SrMg3Ga (No. 11)
functional: DFT (r2SCAN)
energy above the convex hull: 26 meV/atom
cohesive energy (E_coh): 2.16 eV atom⁻¹
DOS at E_F: 0.47 per eV per atom
unenhanced Sommerfeld coefficient γ: 5.55 mJ/(mol K²)
mass per unit volume: 2.90 g/cm^3

Ag8In8OTe7Se8 (C2)
functional: r2SCAN, harmonic, at constant volume
constant-volume heat capacity at 298 K (r2SCAN, harmonic approximation): 771 J/(mol K)

MgCd2O3 (No. 36)
functional: DFT (r2SCAN)
S_vib(50 K): 18.0 J/(mol K)
S_vib(100 K): 47.4 J/(mol K)
S_vib(200 K): 101.4 J/(mol K)
S_vib(298 K): 145.2 J/(mol K)
S_vib(600 K): 238.2 J/(mol K)
S_vib(1000 K): 312.0 J/(mol K)

C14 Nb2Co3Si
functional: r2SCAN, harmonic
ω_upper/ω_lower of the lowest phonon gap (r2SCAN, 1 if none): 1.13
DFT-r2SCAN zero point energy: 39.7 meV/atom
phonon entropy at 298 K calculated with r2SCAN: 168.0 J/(mol K)

CaPd4Ge2 (P42/mnm), element: Pd
functional: r2SCAN, harmonic, at constant volume
constant-volume heat capacity at 298 K (r2SCAN, harmonic approximation): 166.6 J/(mol K)

LuCo3CuC (No. 191)
functional: PBEsol+DMFT
γ_el: 14.814 mJ/(mol K²)

La2Co3CuAs4 (P-4m2)
functional: DFT (r2SCAN)
energy above the convex hull: 59 meV/atom
cohesive energy (E_coh): 4.50 eV atom⁻¹
DOS at E_F: 0.33 per eV per atom
unenhanced Sommerfeld coefficient γ: 7.8 mJ/(mol K²)
mass per unit volume: 7.90 g/cm^3

ZrRuSi (No. 189), uniaxial strain ε = +1.5% along [11-20]
functional: PBEsol+DMFT
γ_el: 3.636 mJ/(mol K²)

Fe-Co-B amorphous alloy (36 at.% Co and 21 at.% B, balance Fe)
functional: DFT (r2SCAN)
remark: a learned potential made the glass
vibrational entropy at room temperature: 2.93 k_B per atom
zero-point vibrational energy: 49.8 meV/atom

V3W6Mo (P-1)
functional: DFT (r2SCAN)
energy above the convex hull: 23 meV/atom
cohesive energy (E_coh): 6.82 eV atom⁻¹
DOS at E_F: 0.45 per eV per atom
unenhanced Sommerfeld coefficient γ: 10.7 mJ/(mol K²)
mass per unit volume: 14.87 g/cm^3
formation energy E_f calculated with spin–orbit coupling (SOC): -0.068 eV atom⁻¹

BaAuGa2Ge (No. 119)
functional: DFT (r2SCAN)
energy above the convex hull: 75 meV/atom
cohesive energy (E_coh): 3.51 eV atom⁻¹
DOS at E_F: 0.34 per eV per atom
unenhanced Sommerfeld coefficient γ: 4.00 mJ/(mol K²)
mass per unit volume: 7.95 g/cm^3
formation energy E_f calculated with spin–orbit coupling (SOC): -0.513 eV atom⁻¹

CaHg4F12 (No. 139)
functional: DFT (r2SCAN)
energy above the convex hull: 63 meV/atom
cohesive energy (E_coh): 2.71 eV atom⁻¹
DOS at E_F: 0.31 per eV per atom
unenhanced Sommerfeld coefficient γ: 12.4 mJ/(mol K²)
mass per unit volume: 5.81 g/cm^3
formation energy E_f calculated with spin–orbit coupling (SOC): -1.855 eV atom⁻¹

TaMoAuAl5 (No. 25), under biaxial strain of -0.5% in the (100) plane
functional: PBEsol+DMFT
γ_el: 5.592 mJ/(mol K²)

MnMoP2 (P63/mmc), (11-20) surface, 6.4 Å film
functional: PBEsol+DMFT
γ_el: 19.000 mJ/(mol K²)

Mg2AuAs (Amm2)
functional: DFT (r2SCAN)
energy above the convex hull: 141 meV/atom
cohesive energy (E_coh): 2.96 eV atom⁻¹
DOS at E_F: 0.26 per eV per atom
unenhanced Sommerfeld coefficient γ: 2.44 mJ/(mol K²)
mass per unit volume: 6.89 g/cm^3
formation energy E_f calculated with spin–orbit coupling (SOC): -0.541 eV atom⁻¹

wolframite-type gallium tantalate (GaTaO4)
functional: DFT (r2SCAN)
equilibrium volume at room temperature: 10.69 Å³ per atom
density ρ at room temperature: 8.15 g/cm^3
static bulk modulus: 222 GPa
incompressibility at 0 K: 217 GPa
incompressibility at room temperature: 215 GPa
C_p(300 K): 111.6 J/(mol K)